Simulation summary

compound & symmetry & case & method & remark & result \\
\hline
monoclinic LaSeS & #14 & - & r2SCAN & - & electron DOS mass m$_{de}$ 0.43 m0; N$_{c}$ at 300 K 7.1e+18 per cm³; energy offset of the second conduction band from the first 1.03 eV; effective mass of a hole (m*$_{h}$) 0.22 m0; m*$_{DOS}$,h 1.8 m0; valence band effective density of states N$_{v}$ at 300 K 5.9e+19 per cm³ \\
trigonal Eu$_{2}$GeI$_{6}$ & #162 & - & r2SCAN + SOC & - & magnetic polarization J (spin only) 0.44 T \\
r-BS & #166 & T = 600 K & r2SCAN+rVV10 & - & frequency ω at which the normalized cumulative κ$_{L}$ reaches 50% 166 1/cm; frequency ω at which the normalized cumulative κ$_{L}$ reaches 90% 292 1/cm \\
2D heterostructure MoTeS/phosphorene & - & - & r2SCAN+rVV10 & - & interfacial binding energy (E$_{b}$) 19.03 meV Å⁻²; d$_{interlayer}$ 3.382 Å; dipole-induced potential step at the interface 0.054 eV \\
tetragonal CuMgInF$_{6}$ & #102 & - & r2SCAN & - & real part ε$_{1}$ of the complex permittivity for 633 nm light 2.2; ε$_{2}$ at 633 nm 0.97 \\
Li2BeBr4 & I-42m & - & r2SCAN+rVV10 & - & mean atomic volume 25.3 Å³/atom \\
orthorhombic CsPbBr$_{3}$ & - & holes & r2SCAN + SOC & - & (PF/τ)_max (300 K) 11 ×10¹⁰ W/(m K² s); (PF/τ)_max (600 K) 16 ×10¹⁰ W/(m K² s); (PF/τ)_max (900 K) 18 ×10¹⁰ W/(m K² s) \\
cubic Y$_{4}$FeGa$_{6}$Ge$_{6}$ & #229 & - & r2SCAN & - & mean Bader charge on yttrium atoms 1.60 e; mean Bader charge on iron atoms 0.14 e; mean Bader charge on gallium atoms -0.32 e; mean Bader charge on germanium atoms -0.77 e \\
NaSmSe2 & R-3m & - & r2SCAN+rVV10 & 4f levels left out & rate of change of the band gap with pressure -53.4 meV/GPa; calculated V(dE_g/dV) 2.21 eV; calculated slope of the minimum direct gap vs. ln(V/V$_{0}$) 1.28 eV; B 41.3 GPa \\
I4/mmm In(101)/P4/mmm TiAl(101) junction & - & - & r2SCAN+rVV10 & - & work of separation W$_{sep}$ 2.09 J/m^2; shortest interatomic distance across the interface 2.73 Å; contact potential across the interface -0.42 eV \\
orthorhombic Ti$_{3}$MoIr$_{2}$ & #65 & - & SG4 & - & calculated energy gap 0.00 eV \\
tetragonal CrRh$_{6}$Ag & #123 & - & SevenNet-l3i5 (machine-learned potential) & - & isotropic shear modulus μ (Hill approximation) 71.07 GPa; VRH Young's modulus 195.4 GPa; elastic tensor component C$_{11}$ 319.2 GPa; elastic tensor component C$_{12}$ 237.7 GPa; elastic tensor component C$_{13}$ 227.9 GPa; elastic tensor component C$_{33}$ 311.7 GPa \\
cubic V$_{2}$FeGa & #216 & - & r2SCAN & - & magnetization 0.66 T; spin polarization P at the Fermi energy -30 % \\
GeAsSe & C2/m & holes & r2SCAN + SOC & The undoped crystal's own electrons and holes change the coefficient by 10 μV/K or more up to 10¹⁸ per cm³ at 600 K and up to 10¹⁹ at 900 K, and the second set's often at heavier doping and lower temperature too. Those values, of which some even have their sign reversed, hang on the gap, and on giving electrons and holes the same relaxation time. r2SCAN usually makes a gap too narrow. HSE06 gives these bands a gap of 1.06 eV & Seebeck coefficient (1e+18 cm⁻³ doping, 900 K) -30 μV K⁻¹; Seebeck coefficient (1e+19 cm⁻³ doping, 900 K) 327 μV K⁻¹; Seebeck coefficient (1e+20 cm⁻³ doping, 900 K) 288 μV K⁻¹; Seebeck coefficient (1e+21 cm⁻³ doping, 900 K) 111 μV K⁻¹ \\
monoclinic Ag$_{2}$CdSiTeSe$_{3}$ & #8 & - & r2SCAN+rVV10 & - & crystal density 5.64 g/cm3; energy relative to the most stable decomposition products 62 meV per atom; crystal binding energy relative to isolated atoms 3.23 eV atom⁻¹ \\
Al2Se3S2 & Cm & on the lattice of Ga2Se3S2 & HSE06 & - & Θ$_{D}$ (elastic) 264.9 K \\